1T-HfSe$_{2}$ / MACE-MPA-0+D3(BJ) (machine-learned potential) / unit cell volume: 71.74 Å³ / number of formula units Z: 1
Mg4SiGeO8 (F-43m) / MACE-MPA-0 (machine-learned potential) / unit cell volume: 568.1 Å³ / number of atoms in the cell: 56
Li3AgS2 (Ibam) / r2SCAN+rVV10 / unit cell volume: 407.8 Å³ / number of formula units Z: 4
AgAuMg$_{2}$Ba (Fmm2, No. 42) / LDA / unit cell volume (20 atoms): 481.1 Å³
SnHf$_{2}$GeO$_{8}$ (Cmmm, No. 65) / r²SCAN / unit cell volume: 277.8 Å³ / number of formula units Z: 2 / volume per atom: 11.57 Å³
Sn$_{2}$Ga$_{2}$S$_{5}$ (Pna2$_{1}$, No. 33) / GGA-PBEsol / unit cell volume: 823.7 Å³ / number of formula units Z: 4
OsLaO$_{3}$ (Pnma, No. 62) / r²SCAN / unit cell volume (Z = 4): 252.6 Å³
BiLaS$_{3}$ (Pnma, No. 62) / r²SCAN / unit cell volume (Z = 4): 506.8 Å³
WFeLaNaO$_{6}$ (P2$_{1}$, No. 4) / r2SCAN+U / unit cell volume (Z = 2): 246.2 Å³
Ag$_{4}$PdSc (F-43m, No. 216) / optB86b-vdW / unit cell volume (24 atoms): 430.1 Å³
AuTi$_{3}$ (I4/mmm, No. 139) / GGA-PBEsol / unit cell volume (8 atoms): 129.9 Å³ / volume per atom: 16.24 Å³
Rb3Sm2HoTe6 (C2/m) / r2SCAN+rVV10 / unit cell volume: 897.4 Å³ / number of atoms in the cell: 24
GaCdCs$_{3}$O$_{4}$ (P2$_{1}$2$_{1}$2$_{1}$, No. 19) / HSE / unit cell volume (Z = 4): 821.9 Å³
SrAgSF (P4/nmm) / r2SCAN+rVV10 / unit cell volume (Z = 2): 148.0 Å³
SrCs$_{5}$Br$_{6}$ (C2/m, No. 12) / r2SCAN+rVV10 / unit cell volume (Z = 2): 1081 Å³
Ir$_{6}$ZrHf$_{2}$Sc$_{3}$ (Cmmm, No. 65) / GGA-PBEsol / unit cell volume: 401.5 Å³ / number of formula units Z: 2